non-crystalline As35Te65 (at.%)
functional: HSE06
remark: a learned potential made the glass
theoretical band gap excluding tail states: 1.301 eV

hexagonal Co6ZrP4 (space group P-6m2)
functional: LDA
theoretical electronic band gap: 0.0 eV

tetragonal Ga4Co5V (space group P4/mmm)
functional: r²SCAN
V 3d electron count per atom (filled states): 3.9
occupied V 3d band centre relative to EF: -2.41 eV
Co 3d electron count per atom (filled states): 7.9
occupied Co 3d band centre relative to EF: -2.06 eV
Ga 4s electron count per atom (filled states): 1.1
occupied Ga 4s band centre relative to EF: -7.71 eV

Hf2MoSe3Te3 (space group P3m1)
functional: r2SCAN+rVV10
heat of formation: -1.0 eV/atom

bilayer with PtSTe on top of ZrSSe
functional: r2SCAN+rVV10
remark: unreliable, as it has next to no gap
interface binding energy: 15.01 meV/Å^2
interfacial distance: 3.597 Å
interface dipole: -0.299 eV

Ba2Hf3O8 (space group C2/m), O vacancy, site 8j at 0.09 0.22 0.89, in the growth that favours it most
functional: r2SCAN with HSE06 band edges
defect formation energy at mid-gap: -0.80 eV

Sb4TeSe5 (space group R3m)
functional: HSE06
theoretical minimum vertical gap between the valence and conduction bands: 0.25 eV

triclinic UCa4K2Si4O16 (space group P-1)
functional: r²SCAN
distance to the convex hull: 3 meV atom⁻¹
cohesive energy (E_coh): 6.12 eV/atom
theoretical density: 3.59 g/cm3
heat of formation with spin-orbit effects included: -3.176 eV/atom

amorphous Si65N35 at 2.403 g/cm³
functional: r2SCAN+rVV10
remark: a learned potential made the glass; this method failed its lab check; its conductivities tend to be low
Allen-Feldman thermal conductivity at 600 K: 0.966 W/m-K

trigonal RuMgK2H6 (space group P-3m1), absolute temperature 300 K
functional: r²SCAN
median phonon MFP for thermal transport: 24 nm
median phonon group velocity (heat-carrying modes): 4.6 km s⁻¹

V8Mn2Fe (space group C2/m)
functional: r²SCAN
theoretical density: 6.94 g/cm3

monoclinic Co2ZrHfSb2 (space group Pm)
functional: HSE06
theoretical electronic band gap: 1.5 eV

orthorhombic Ti3TeSe (space group Cmcm)
functional: LDA
remark: doubtful: it includes the strain energy of another functional's geometry
energy of mixing ΔE_mix (reference states: Ti3Te2 and Ti3Se2, both in space group I4/mmm): 8.157 meV atom⁻¹

orthorhombic Co3Y4LiC4 (space group Fmmm)
functional: r²SCAN
volume per atom: 16 Å^3/atom

tetragonal Au5Ti3 (space group P4/mmm), [001]–[100] shear strain: +2.25%
functional: PBEsol
energy relative to the unstrained structure: 1.911 meV atom⁻¹
σ_shear: 1.634 GPa

tetragonal MoHfBa2O6 (space group I4/mmm)
functional: r2SCAN+U
rms thermal displacement of O atoms parallel to c at 298 K: 0.084 Å
root-mean-square displacement of oxygen perpendicular to the c axis at 298 K: 0.085 Å

monoclinic Sn3Nb2Y4C3 (space group C2/c)
functional: r²SCAN
orbital-resolved DOS at EF for Y 4d (eV⁻¹ per Y atom): 0.45
orbital-resolved DOS at EF for Nb 4d (eV⁻¹ per Nb atom): 0.82
orbital-resolved DOS at EF for Sn 5s (eV⁻¹ per Sn atom): 0.017
orbital-resolved DOS at EF for Sn 5p (eV⁻¹ per Sn atom): 0.19
orbital-resolved DOS at EF for C 2p (eV⁻¹ per C atom): 0.11

non-crystalline Ge26As17Sb13Se44 (at.%)
functional: r2SCAN+rVV10
remark: a learned potential made the glass
harmonic phonon specific heat at 100 K: 0.212 J g⁻¹ K⁻¹
harmonic phonon specific heat at 150 K: 0.253 J g⁻¹ K⁻¹
harmonic phonon specific heat at 200 K: 0.272 J g⁻¹ K⁻¹
harmonic phonon specific heat at 250 K: 0.283 J g⁻¹ K⁻¹
harmonic phonon specific heat at 300 K: 0.289 J g⁻¹ K⁻¹
harmonic phonon specific heat at 400 K: 0.295 J g⁻¹ K⁻¹

Mg2CuAu (space group Fm-3m)
functional: r²SCAN
reflectivity at 450 nm: 83 %
reflectivity at 550 nm: 84 %
reflectivity at 633 nm: 76 %
reflectivity at 650 nm: 74 %

Sc2Hf2Zr3 (space group C2/m)
functional: r²SCAN
DOS at the Fermi level: 0.92 per eV per atom

monoclinic VTaSe3 (space group C2/m)
functional: r2SCAN+rVV10
heat of formation: -0.8 eV/atom

rhombohedral LaAsO3 (space group R-3m)
functional: r2SCAN+rVV10
electron eff. mass (ab plane): 1.0 m0
electron effective mass me* along the c direction: 0.79 m0

PdGa5 in contact with GaN(000-1)
functional: r²SCAN
interface energy per unit area: 0.96 J/m²

cubic ordered Mg0.75Zn0.25S (space group P-43m), F_S, under the most favorable growth conditions for the defect
functional: r2SCAN with HSE06 band edges
remark: further charges may be stable
defect formation energy at mid-gap: 0.91 eV

Zr4AuGaN2 (space group P-6m2), (11-20) surface, 6.5 Å film
functional: r²SCAN
average nearest-neighbor distance ⟨dNN⟩: 2.287 Å
slab thickness d between the centres of the outermost atoms: 5.187 Å
minimum interatomic distance: 2.065 Å

rhombohedral PdSr2Si (space group R3m)
functional: r2SCAN+rVV10
remark: metallic, and in good metals electrons carry most of the heat
bulk modulus divided by modulus of rigidity: 2.54
longitudinal speed of sound: 3.18 km s⁻¹
transverse sound velocity: 1.61 km s⁻¹
Debye sound velocity vD: 1.81 km s⁻¹
Debye temperature TD: 168 K
theoretical minimum κL: 0.35 W/m-K

rhombohedral NiCo3Zr2 (space group R-3m), under biaxial strain of +1.5% in the (10-10) plane
functional: PET-OMAD-S (machine-learned potential)
energy relative to the unstrained structure: 5.875 meV atom⁻¹
mean in-plane stress (negative in compression): 4.619 GPa

Ba3Pt4Ga4 (space group Cmcm)
functional: r²SCAN
DOS at the Fermi level: 0.41 per eV per atom

tetragonal ThP2S6 (space group P42/m), absolute temperature 300 K
functional: r2SCAN+rVV10
cubic-to-harmonic force ratio in percent at classical thermal displacements: 15
four-phonon share of heat-carrying phonon scattering in per cent: 18
percentage of lattice thermal conductivity from wave-like tunnelling: 5

Zr2Rh2Al (space group Immm)
functional: r²SCAN
bandwidth of hyperbolic dispersion: 0.00 eV
mean interband ε″ (800–2500 nm): 36

monoclinic C18H10Cl2N2 (space group P21/c)
functional: rev-vdW-DF2
remark: doubtful: it includes the strain energy of another functional's geometry
heat of formation: 0.0 eV/atom

triclinic RhCoCa3O6 (space group P-1)
functional: r2SCAN+U
average self-force constant of Ca: 116 N/m
average self-force constant of Co: 123 N/m
average self-force constant of Rh: 609 N/m
average self-force constant of O: 169 N/m